Calculated properties

- gallium arsenide GaAs, arsenic-vacancy-assisted migration of arsenic-site phosphorus, zinc-blende, charge state -1: HSE (remark: this method missed its lab check) 3D migration barrier 2.39 eV
- cubic BN [F4̄3m, no. 216], migration of the nickel interstitial, zinc-blende, charge state 0: HSE 3D migration barrier 1.22 eV
- La5Ir2Au [I4/mcm], La migration by the interstitial mechanism, path: the easiest: r2SCAN on a learned potential's paths migration barrier 0.24 eV
- MoS2, H migration by the interstitial mechanism, bulk 2H, charge +1: r²SCAN (remark: this method missed its lab check) barrier height for (0 0 1) in-plane migration 0.19 eV
- zinc selenide ZnSe, migration of the tungsten interstitial, zinc-blende, charge state +3, unpaired electrons: 3: HSE (remark: this method missed its lab check) 3D migration barrier 1.56 eV
- ZnO, N migration by the interstitial mechanism, wurtzite, charge +1, unpaired electrons: 2: HSE (remark: this method missed its lab check) 3D migration barrier 3.21 eV
- beryllium oxide BeO, beryllium-vacancy-assisted migration of beryllium-site indium, wurtzite, charge state -1: CCSD(T) embedded in RPA+ (remark: this method missed its lab check) barrier height for (0 0 1) in-plane migration 2.17 eV
- TiO2 [I41/amd], Ag migration by the interstitial mechanism, anatase, charge +2, unpaired electrons: 1: HSE 3D migration barrier 1.01 eV
- monoclinic zirconium oxide ZrO₂ [P2₁/c, no. 14], migration of the gold interstitial, monoclinic, charge state +3: HSE migration energy for two-dimensional diffusion in the (1 0 0) plane 3.52 eV
- hexagonal aluminum nitride AlN [P6₃mc, no. 186], migration of the hafnium interstitial, wurtzite, charge state +2: HSE migration energy for two-dimensional diffusion in the (0 0 1) plane 2.37 eV
- trigonal GeO₂ [P3₁21, no. 152], migration of the hydrogen interstitial, α-quartz, charge state +1: HSE 3D migration barrier 0.31 eV
- hexagonal gallium nitride GaN [P6₃mc, no. 186], migration of the titanium interstitial, wurtzite, charge state +2, unpaired electrons: 2: HSE (remark: If the spin changes on the way, to 0 unpaired electrons, the barrier in r2SCAN could be as low as 1.26 eV; If the spin changes on the way, to 0 unpaired electrons, the barrier in HSE06 could be as low as 1.52 eV) migration energy for two-dimensional diffusion in the (0 0 1) plane 2.09 eV